1. orthorhombic intermetallic YMg2NiAl2 [Cmcm]: PBE cell volume (24 atoms) 465.8 Å³
2. monoclinic Pd2O(SO4) [P2/m]: r2SCAN+rVV10 cell volume 393.9 Å³, number of atoms in the cell 32
3. monoclinic iridium zinc aluminum boride Ir4ZnAlB4 [C2/m]: PET-OMat-S (machine-learned potential) (remark: doubtful: it relaxed to a cell whose proportions differ from the given one's by over 8%) cell volume 226.8 Å³, number of formula units Z 2
4. In6W4Se17 [P312]: r²SCAN cell volume 683.6 Å³, number of atoms in the cell 27
5. cubic intermetallic TiNbFe4 [F-43m]: PBE cell volume (Z = 4) 310.2 Å³
6. Ag2AlGaSe4 [I-4]: PBEsol+D3(BJ) cell volume (16 atoms) 374.4 Å³
7. γ-TiAl: PBE cell volume (Z = 1) 32.43 Å³
8. monoclinic AuBrCl2 [C2/m]: rev-vdW-DF2 cell volume 454.2 Å³, number of atoms in the cell 16
9. tetragonal copper cadmium gallium selenide CuCd2GaSe4 [I-42m]: r²SCAN cell volume 402.7 Å³, number of atoms in the cell 16
10. rhombohedral Sc8GeTe4Se3 [R-3m]: r²SCAN cell volume (hexagonal axes) 1102 Å³, number of atoms in the cell 48
11. tetragonal barium strontium titanium oxide BaSrTi2O6 [P4/mmm]: PET-MAD-S 1.6 (machine-learned potential) cell volume (10 atoms) 123.3 Å³, volume per atom 12.33 Å³
12. tetragonal intermetallic Ir3Pd2 [I4/mmm]: PET-OMat-S (machine-learned potential) cell volume (Z = 2) 147.6 Å³, volume per atom 14.76 Å³
13. orthorhombic strontium bismuth molybdenum hydride Sr4BiMoH4 [Cmmm]: MACE-MPA-0 (machine-learned potential) cell volume 463.8 Å³, number of atoms in the cell 20
14. hexagonal cesium sodium sulfide CsNaS [P-6m2]: HSE06 cell volume 97.84 Å³, number of formula units Z 1, volume per atom 32.61 Å³
15. orthorhombic barium calcium gallium oxide BaCaGa4O8 [Imm2]: r2SCAN+rVV10 cell volume 385.0 Å³, number of formula units Z 2
16. rhombohedral cadmium manganese telluride CdMnTe2 [R3m]: PBE (remark: not the ground state) cell volume (hexagonal axes) 409.0 Å³, number of atoms in the cell 12